DFT results

compound, space group, system, functional, remark, result
TaReS3Te, "P3m1, No. 156", -, rev-vdW-DF2, -, lowest Γ-point phonon frequency excluding acoustic modes (imaginary reported as negative) 20.60 cm^-1
MoPd4, "R-3m, No. 166", +1.5% (0001) biaxial strain, MEAM (force field), -, lowest Γ-point phonon frequency excluding acoustic modes (imaginary reported as negative) 62.17 cm^-1
Al6Si5, R-3c, -0.8% biaxial strain in the (0001) plane, HSE, -, lowest Γ-point phonon frequency excluding acoustic modes (imaginary reported as negative) 75.13 cm^-1
NiSn, "P6_3/mmc, No. 194", -, GGA-PBEsol, -, lowest Γ-point phonon frequency excluding acoustic modes (imaginary reported as negative) 138.4 cm^-1; 300 K lattice-scattering resistivity in the basal plane 4.944 μΩ-cm; phonon-induced electrical resistivity in the c direction at room temperature 11.56 μΩ-cm; dimensionless electron–phonon coupling λel-ph 0.268; average distance an electron travels between collisions at room temperature 14.86 nm
AgCuZn4, "P4/mmm, No. 123", -, r²SCAN, -, lowest Γ-point phonon frequency excluding acoustic modes (imaginary reported as negative) 91.96 cm^-1
Ta4Re, "R-3m, No. 166", -, HSE03, -, lowest Γ-point phonon frequency excluding acoustic modes (imaginary reported as negative) 142.2 cm^-1
Na3VH6, "R-3, No. 148", -, r²SCAN, "doubtful: the run may have ended in a false, metastable or unconverged electronic or spin state", lowest Γ-point phonon frequency excluding acoustic modes (imaginary reported as negative) -1526 cm^-1
AgIn2AsS2, "I-4m2, No. 119", 1 GPa, HSE, -, lowest Γ-point phonon frequency excluding acoustic modes (imaginary reported as negative) 40.94 cm^-1
ZnTe, F-43m, +4.5% shear strain between [001] and [110], PBEsol+U, -, lowest Γ-point phonon frequency excluding acoustic modes (imaginary reported as negative) 177.9 cm^-1
Ta2Co, "I4/mcm, No. 140", -1% (110) biaxial strain, PET-OMAD-S (machine-learned potential), -, lowest Γ-point phonon frequency excluding acoustic modes (imaginary reported as negative) 95.21 cm^-1
Sc4Au3In, R-3m, at 3 GPa, GGA-PBEsol, -, lowest Γ-point phonon frequency excluding acoustic modes (imaginary reported as negative) 28.80 cm^-1
YAuO, "P4/nmm, No. 129", -, MACE-MPA-0 (machine-learned potential), -, lowest Γ-point phonon frequency excluding acoustic modes (imaginary reported as negative) 59.50 cm^-1
fluorine (F), "R-3m, No. 166", 6 GPa, BLYP+D3, "doubtful: the pseudopotential, basis or grid may have caused an error", lowest Γ-point phonon frequency excluding acoustic modes (imaginary reported as negative) -58.33 cm^-1
Co3GaAl2, P4/mmm, -, r²SCAN, -, lowest Γ-point phonon frequency excluding acoustic modes (imaginary reported as negative) 156.9 cm^-1
MgCd3S3Se, "P3m1, No. 156", +2.4% (0001) biaxial strain, GGA-PBEsol, -, lowest Γ-point phonon frequency excluding acoustic modes (imaginary reported as negative) 33.06 cm^-1
Al2PAs, P3m1, -, r²SCAN, -, lowest Γ-point phonon frequency excluding acoustic modes (imaginary reported as negative) 67.23 cm^-1